First-principles data

[DFT (r2SCAN)] IrO4Sr (C2/c): unsigned on-site spin magnetic moment (Ir, w/ SOC) = 0.85 μ_B
[r2SCAN+rVV10] NbSb5U3 (P63/mcm): unsigned on-site spin magnetic moment (U, w/ SOC) = 2.31 μ_B
[DFT (r2SCAN)] Sr2CrPt4Ga3 (P-4m2): unsigned on-site spin magnetic moment (Cr, w/ SOC) = 3.40 μ_B
[r2SCAN+rVV10] K4PaSe8U3 (R-3m): unsigned on-site spin magnetic moment (Pa, w/ SOC) = 1.17 μ_B, unsigned on-site spin magnetic moment (U, w/ SOC) = 2.51 μ_B, net spin magnetisation including spin-orbit coupling = 10.59 μB per formula unit
[DFT (r2SCAN)] Ba2K3NpO6 (C2/m): unsigned on-site spin magnetic moment (Np, w/ SOC) = 1.71 μ_B, net spin magnetisation including spin-orbit coupling = 1.87 μB per formula unit
[DFT (r2SCAN)] CoIr (I41/amd): unsigned on-site spin magnetic moment (Co, w/ SOC) = 1.84 μ_B, net spin magnetisation including spin-orbit coupling = 1.85 μB per formula unit
[DFT (r2SCAN)] Bi2CuO12Se4 (P21/c): unsigned on-site spin magnetic moment (Cu, w/ SOC) = 0.67 μ_B, net spin magnetisation including spin-orbit coupling = 1.00 μB per formula unit
[r2SCAN+U] LuO6Sr2W (C2/m): unsigned on-site spin magnetic moment (W, w/ SOC) = 0.41 μ_B
[DFT (r2SCAN)] Ni4PdPt (C2/m): unsigned on-site spin magnetic moment (Ni, w/ SOC) = 0.90 μ_B, unsigned on-site spin magnetic moment (Pd, w/ SOC) = 0.31 μ_B, unsigned on-site spin magnetic moment (Pt, w/ SOC) = 0.38 μ_B, net spin magnetisation including spin-orbit coupling = 3.95 μB per formula unit
[DFT (r2SCAN)] Ba2CuO6W (I4/mmm): unsigned on-site spin magnetic moment (Cu, w/ SOC) = 0.68 μ_B
[r2SCAN+U] Ba3BiFe2O8 (P-3m1): unsigned on-site spin magnetic moment (Fe, w/ SOC) = 3.54 μ_B
[DFT (r2SCAN)] Cr2Co3Ir3 (Pm): unsigned on-site spin magnetic moment (Cr, w/ SOC) = 2.61 μ_B, unsigned on-site spin magnetic moment (Co, w/ SOC) = 1.90 μ_B, unsigned on-site spin magnetic moment (Ir, w/ SOC) = 0.53 μ_B, net spin magnetisation including spin-orbit coupling = 1.42 μB per formula unit
[DFT (r2SCAN)] B6MoTa2 (P6/mmm): unsigned on-site spin magnetic moment (Mo, w/ SOC) = 0.32 μ_B
[r2SCAN+U] Cl6TlU (C2/m): unsigned on-site spin magnetic moment (U, w/ SOC) = 1.02 μ_B
[DFT (r2SCAN)] InK3Np2O9 (P-3m1): unsigned on-site spin magnetic moment (Np, w/ SOC) = 0.95 μ_B
[DFT (r2SCAN)] CeCuSn (P63mc): unsigned on-site spin magnetic moment (Ce, w/ SOC) = 1.00 μ_B